DFT results

AlGeTe<sub>2</sub> (space group No. 166) was studied in optB86b-vdW, where its unit cell volume (hexagonal axes) equals 308.9 Å³ and its number of atoms in the cell equals 12.
Within r2SCAN+rVV10, Tb<sub>2</sub>O<sub>2</sub>Te (space group No. 139) is found to have a unit cell volume of 191.3 Å³ and a number of formula units Z of 2.